{"compound": "Fe6Sn6Zr", "space_group": "P6/mmm, No. 191", "method": "r2SCAN meta-GGA", "volume of the unit cell (13 atoms) [Å³]": 222.4}
{"compound": "La2Co2AlSi", "space_group": "P4mm", "method": "PET-OMat-S (machine-learned potential)", "unit cell volume [Å³]": 125.2, "number of formula units Z": 1}
{"compound": "GeLa2", "space_group": "Pnma, No. 62", "method": "r2SCAN meta-GGA", "unit cell volume (12 atoms) [Å³]": 378.5, "volume per atom [Å³]": 31.54}
{"compound": "KGa2Ge", "space_group": "P4/nmm", "method": "r2SCAN+rVV10", "unit cell volume [Å³]": 364.3, "number of formula units Z": 4}
{"compound": "B20 NiSi", "space_group": "P213", "method": "DFT (PBEsol)", "unit-cell volume [Å³]": 89.12, "number of formula units Z": 4}
{"compound": "B3C15Cs2", "space_group": "P6_3/mmc, No. 194", "method": "r2SCAN meta-GGA", "unit cell volume [Å³]": 613.6, "number of atoms in the cell": 40}
{"compound": "Gd2O5PtRa", "space_group": "P4/mbm, No. 127", "method": "r2SCAN meta-GGA", "unit cell volume (Z = 2) [Å³]": 264.4, "volume per atom [Å³]": 14.69}
{"compound": "LiO", "space_group": "P42/mnm", "method": "r2SCAN-L", "volume of the conventional unit cell [Å³]": 76.30, "number of atoms in the cell": 8, "volume per atom [Å³]": 9.537}
{"compound": "ZrSnS4", "space_group": "P2/m", "method": "CHGNet 0.3.0+D3(BJ) (machine-learned potential)", "unit cell volume (6 atoms) [Å³]": 132.0}
{"compound": "In2N4SrZr", "space_group": "R-3m, No. 166", "method": "r2SCAN meta-GGA", "unit cell volume (hexagonal axes, 24 atoms) [Å³]": 365.8}
{"compound": "C4NbTiW2", "space_group": "Pmm2, No. 25", "method": "r2SCAN+SOC", "unit-cell volume [Å³]": 83.95, "number of formula units Z": 1, "volume per atom [Å³]": 10.49}
{"compound": "BaCu2Se4Zr", "space_group": "C2/m, No. 12", "method": "r2SCAN+rVV10", "cell volume V [Å³]": 374.2, "number of formula units Z": 2}